Co₂Fe₈Ga (C2/m, monoclinic) was studied in r2SCAN, where its mean atomic volume equals 11.7 A^3/atom.